Calculated properties

Within r2SCAN+rVV10, tetragonal Hf₃Te₂ in I4/mmm, No. 139 is found to have an interlayer slip barrier per unit area of 7.36 meV/Å² and a barrier height for layer gliding (at the higher-barrier gap where there are two) of 7.36 meV/Å². VS2 in R3 was studied in r2SCAN+rVV10, where its interlayer slip barrier per unit area equals 0.24 meV/Å² and its barrier height for layer gliding (at the higher-barrier gap where there are two) equals 0.28 meV/Å². Within r2SCAN+rVV10, monoclinic HfTeSe₄ in P2/m, No. 10 is found to have an interlayer slip barrier per unit area of 1.79 meV/Å² and a barrier height for layer gliding (at the higher-barrier gap where there are two) of 1.79 meV/Å². rhombohedral Cs₂Y₂S₃ in R-3m, No. 166 was studied in r2SCAN+rVV10, where its interlayer slip barrier per unit area equals 0.11 meV/Å² and its barrier height for layer gliding (at the higher-barrier gap where there are two) equals 0.11 meV/Å². Within r2SCAN+rVV10, orthorhombic YTe₃ in Cmcm, No. 63 is found to have an interlayer slip barrier per unit area of 4.05 meV/Å² and a barrier height for layer gliding (at the higher-barrier gap where there are two) of 4.05 meV/Å². rhombohedral HfSe₂ in R-3m, No. 166 was studied in r2SCAN+rVV10, where its interlayer slip barrier per unit area equals 2.48 meV/Å² and its barrier height for layer gliding (at the higher-barrier gap where there are two) equals 2.48 meV/Å². rhombohedral BaGa in R-3m, No. 166 was studied in vdW-DF-cx, where its interlayer slip barrier per unit area equals 0.51 meV/Å² and its barrier height for layer gliding (at the higher-barrier gap where there are two) equals 0.51 meV/Å². bismuthinite (Bi₂S₃) was studied in r2SCAN+rVV10, where its interlayer slip barrier per unit area equals 7.11 meV/Å² and its barrier height for layer gliding (at the higher-barrier gap where there are two) equals 7.11 meV/Å². Within r2SCAN+rVV10, tetragonal KSrCa₃Co₈GaGe₇ in I4mm, No. 107 is found to have an interlayer slip barrier per unit area of 3.07 meV/Å² and a barrier height for layer gliding (at the higher-barrier gap where there are two) of 3.07 meV/Å².